At the RPBE level, the (011) SnCu5La surface (Pnma) shows an adsorption energy of H by RPBE of -0.30 eV, an adsorption energy of O by RPBE of -0.89 eV and an adsorption energy of H less that of O by RPBE of 0.58 eV.
At the HSE06 level, W on Hf's site next to interstitial O in monoclinic HfO2 (P21/c) shows a binding energy (positive if they attract) (W_Hf(+2) + O_i(-2) → W_Hf–O_i(0)) of 1.25 eV and a binding energy (positive if they attract) (W_Hf(+1) + O_i(-2) → W_Hf–O_i(-1)) of 0.73 eV.
At the r2SCAN level, Sc6As2S (C2/m) shows a plasma frequency of 1.76 eV, a rms Fermi velocity of 2.03 ×10⁵ m/s, a resistivity times mean free path of 34.2 ×10⁻¹⁶ Ω m², a lowest plasma frequency of 1.14 eV, a highest plasma frequency of 2.38 eV and a resistivity times mean free path along best axis of 18.8 ×10⁻¹⁶ Ω m².
According to r2SCAN+rVV10, C24H24B2O6 (P-1) has an electron density of states mass of 7.2 m_e, an effective density of conduction states at 300 K of 4.8e+20 per cm³, a distance to the next conduction band of 0.03 eV, a hole mass of 5.4 m_e, a hole density of states mass of 7.5 m_e and an effective density of valence states at 300 K of 5.2e+20 per cm³.
According to HSE06@PBE, GeSi13 (Cm) (at 1 GPa) has a computed smallest direct gap of 1.290 eV.
According to r2SCAN, CuPdRhHf (Pmmm) has a states at Fermi level with spin-orbit coupling of 0.17 per eV per atom.
According to r2SCAN, CoTa2 (I4/mcm) has a resistivity from phonons at 300 K (in the basal plane) of 47.40 μΩ cm, a resistivity from phonons at 300 K (along c) of 50.23 μΩ cm, an electron-phonon coupling constant λ of 0.533 and an electrons' mean free path at 300 K of 2.791 nm.
According to r2SCAN, the 193Ir Mössbauer effect in IrRuCoW (Pmmm) has an isomer shift against Ir metal (Ir) of 1.24 mm/s.